HgBe₄STe₄ (R3m, No. 160) by r²SCAN → frequency of the lowest Γ-point optical mode (negative values denote imaginary frequencies) 21.43 cm-1
Ge/Zr₀.₄Si₀.₆O₂ interface by r²SCAN (remark: a learned potential made the glass; this method failed its lab check) → volumetric mass density of the gate dielectric 3.211 g cm⁻³, optical permittivity of the dielectric 2.837
Ba₉In₃N₂ (P6₃/mmc, No. 194) by r²SCAN → Ba 5p PDOS per atom integrated over occupied states 6.0, DOS-weighted average of E − E_F over occupied Ba 5p states -14.06 eV, In 5s PDOS per atom integrated over occupied states 1.7, DOS-weighted average of E − E_F over occupied In 5s states -4.70 eV, In 5p PDOS per atom integrated over occupied states 3.1, DOS-weighted average of E − E_F over occupied In 5p states -0.61 eV
CaZr2TeO8 (Cmmm), Li on Ca's site, in the growth that favours it most by r2SCAN with HSE06 band edges → ΔH_f (E_F = E_VBM + E_g/2) 0.53 eV